Calculated properties

The (100) surface of HfTiNiSi2 [I-4m2] (3.8 Å film) was studied in r2SCAN, where its surface electron affinity equals 3.31 eV.

the Ga2SnSe4(001) surface [#66] (outermost layer half a plane of Sn, subsurface Se, from the bulk band edges) was studied in r2SCAN+rVV10, where its surface electron affinity equals 3.67 eV.

The (11-20) surface of In3AlN3P [P3m1] (3.5 Å film) was studied in vdW-DF2, where its surface electron affinity equals 3.77 eV.

The (001) surface of Hf7ZrO16 [I-4m2] (ending in 4 O over 4 Hf, from the bulk band edges) was studied in HSE06, where its surface electron affinity equals 2.84 eV.

Within PBEsol, the GeSi5(100) surface [#31] (7.7 Å film with H-terminated surfaces) is found to have a surface electron affinity of 3.56 eV.

Within HSE06, the KYGeS4(10-1) surface [#4] (outermost layer Y, subsurface S, from the bulk band edges) is found to have a surface electron affinity of 2.49 eV.

Within HSE06, the C14H13AgBF4N5(010) surface [#2] (outermost layer H (out of HF), subsurface F, F (out of HF) and H, from the bulk band edges) is found to have a surface electron affinity of 3.23 eV.

An atomically thin sheet of InSbSnTe4 was studied in PBEsol (remark: doubtful), where its electron affinity equals 4.45 eV.

the Ba3V2Se8(10-11) surface [#166] (outermost layer half a plane of Ba, subsurface BaSe, from the bulk band edges) was studied in HSE06, where its surface electron affinity equals 3.01 eV.

Within PBEsol, a sheet of Hf4ZrS4Se6 is found to have an electron affinity of 5.16 eV.

Within HSE06, the (100) surface of SnGe4O9 [C2] (ending in O over Ge (out of GeO), O (out of GeO) and O, from the bulk band edges) is found to have a surface electron affinity of 3.46 eV.

the Cs2ReFBr5(100) surface [#107] (3.7 Å thick layer) was studied in HSE06 (remark: not the ground state), where its surface electron affinity equals 3.45 eV.

the YAl7N8(001) surface [#8] (outermost layer YAlN2, subsurface Al2N2, from the bulk band edges) was studied in r2SCAN, where its surface electron affinity equals -0.38 eV.

the pyrite-type platinum dioxide(001) surface (9.8 Å thick layer) was studied in PBEsol, where its surface electron affinity equals 6.43 eV.

the MgAc2O4(100) surface [#139] (3.9 Å thick layer) was studied in r2SCAN+D4, where its surface electron affinity equals 1.24 eV.

Within r2SCAN, a neutral P-on-S antisite in a sheet of Ag2CdP2S6 (33-atom cell) (remark: doubtful) is found to have an electron affinity of 5.45 eV.